Computed values

At the r2SCAN+rVV10 level, tetragonal V2CsHS2 (P4/mmm, #123) shows a magnetic moment of 0.00 μB per formula unit.
At the r2SCAN meta-GGA level, cubic RhTi7 (Im-3m, #229) shows a magnetic moment of 0.00 μB per formula unit.
According to r2SCAN meta-GGA, AuInGa2O6 (P2/m) has a magnetic moment of 0.00 μB per formula unit.
At the DFT-LDA level, LaFeO3 (R-3c) (remark: other calculations of this phase find no net moment) shows a magnetic moment of 2.73 μB per formula unit.
According to r2SCAN meta-GGA, cubic AlCoIrZr (F-43m, #216) (remark: other calculations of this phase find no net moment) has a magnetic moment of 1.0 μB per formula unit.
At the DFT (PBEsol) level, HfMn2Zn3 (P4/mmm) shows a magnetic moment of 0.00 μB per formula unit.
According to r2SCAN+rVV10, triclinic MoNd2Te4O14 (P-1, #2) (remark: 4f moments left out) has a magnetic moment of 0.00 μB per formula unit.
At the r2SCAN meta-GGA level, tetragonal Rh2LaAs2 (P4/nmm, #129) (remark: the magnetic order is undecided) shows a magnetic moment of 0.00 μB per formula unit.
According to AM05, rhombohedral CoRh (R-3m, #166) (remark: another spin order may be lower) has a magnetic moment of 2.26 μB per formula unit.
At the r2SCAN meta-GGA level, K2TaNb3O11 (P1) shows a magnetic moment of 0.00 μB per formula unit.
According to r2SCAN meta-GGA, orthorhombic Mn6CaGe6 (Immm, #71) has a magnetic moment of 0.00 μB per formula unit.
According to r2SCAN meta-GGA, tetragonal HfAg4F10 (I4/m, #87) has a magnetic moment of 2.00 μB per formula unit.
At the r2SCAN meta-GGA level, orthorhombic PbBr2O4 (Fddd, #70) shows a magnetic moment of 0.00 μB per formula unit.
At the PBEsol+SOC level, K3CeAs2S8 (P21/c) (remark: another spin order may be lower) shows a magnetic moment of 0.93 μB per formula unit.
At the r2SCAN meta-GGA level, Li2ZnO2 (P42/nmc) shows a magnetic moment of 0.00 μB per formula unit.
According to DFT (PBEsol), cubic Pd2Pu (Fd-3m, #227) (remark: another spin order may be lower) has a magnetic moment of 5.42 μB per formula unit.
According to r2SCAN0, rhombohedral ErRbS2 (R-3m, #166) (remark: other calculations of this phase find no net moment) has a magnetic moment of 3.0 μB per formula unit.
According to LAK, tetragonal iron thiogallate (P-42m, #111) (remark: not the ground state) has a magnetic moment of 4.00 μB per formula unit.
At the r2SCAN meta-GGA level, rhombohedral Al2Fe7La3 (R-3m, #166) shows a magnetic moment of 0.00 μB per formula unit.
According to r2SCAN+rVV10, tetragonal Ni3WP5 (P4/mmm, #123) has a magnetic moment of 0.00 μB per formula unit.
At the r2SCAN+U level, monoclinic CaNiSe2O6 (P2_1/m, #11) shows a magnetic moment of 0.00 μB per formula unit.
At the r2SCAN meta-GGA level, Zn23GaCr7TaN32 (Cm) shows a magnetic moment of 0.00 μB per formula unit.
At the r2SCAN meta-GGA level, trigonal Sc2S (P-3m1, #164) shows a magnetic moment of 0.00 μB per formula unit.
At the MS1 level, monoclinic americium disulfide (P2_1/m, #11) (remark: not the ground state) shows a magnetic moment of 0.00 μB per formula unit.